{"formula": "ordered Si₀.₅Sn₀.₅", "sg": "Imm2, orthorhombic", "xc": "PET-OMAD-S (machine-learned potential)", "volume of the unit cell (12 atoms) [Å³]": 320.9, "volume per atom [Å³]": 26.75}
{"formula": "ZrTiSn", "sg": "I4/mmm, tetragonal", "xc": "DFT-r2SCAN", "volume of the unit cell [Å³]": 253.3, "number of atoms in the cell": 12}
{"formula": "Heusler Co₂FeGe", "sg": "Fm3̄m, cubic", "xc": "AM05", "volume of the unit cell [Å³]": 179.4, "number of formula units Z": 4}
{"formula": "LuSc(BO₃)₂", "sg": "R3̄, rhombohedral", "xc": "DFT-r2SCAN", "volume of the unit cell (hexagonal axes) [Å³]": 318.6, "number of formula units Z": 3}
{"formula": "CdRhNiSn", "sg": "F4̄3m, cubic", "xc": "MACE-MPA-0 (machine-learned potential)", "volume of the unit cell (Z = 4) [Å³]": 259.6}
{"formula": "wurtzite CdSe", "sg": "P63mc", "xc": "PBE+D3", "volume of the unit cell (Z = 2) [Å³]": 113.5}
{"formula": "Ti₂TaMo", "sg": "P4/mmm, tetragonal", "xc": "EAM (force field)", "volume of the unit cell (4 atoms) [Å³]": 68.17}
{"formula": "Sr₅CoP₄", "sg": "Cmc2₁, orthorhombic", "xc": "DFT-r2SCAN", "volume of the unit cell (Z = 4) [Å³]": 1169, "volume per atom [Å³]": 29.23}
{"formula": "Ni₈Si", "sg": "I4/mmm, tetragonal", "xc": "DFT-r2SCAN", "volume of the unit cell (18 atoms) [Å³]": 188.5}
{"formula": "Ga₄Al₃NP₆", "sg": "R3m, rhombohedral", "xc": "DFT-PBEsol", "volume of the unit cell (hexagonal axes, Z = 3) [Å³]": 790.0}
{"formula": "TlGa₂F₉", "sg": "P321, trigonal", "xc": "DFT-r2SCAN", "volume of the unit cell (Z = 1) [Å³]": 152.2}
{"formula": "TaNiGe", "sg": "Pnma, orthorhombic", "xc": "PET-OMAD-S (machine-learned potential)", "volume of the unit cell (12 atoms) [Å³]": 165.8}